Simulation summary

[BSE on r²SCAN] La(CN2)F [Cmcm]: linear dichroism in F K-edge XAS = 0.92 Mb, E_CBM − E_peak for the first F K-edge XANES peak (BSE) = 0.5 eV
[BSE on r²SCAN] cubic PdTl2F6 [Fm-3m]: linear dichroism in F K-edge XAS = 0.00 Mb, E_CBM − E_peak for the first F K-edge XANES peak (BSE) = 3.7 eV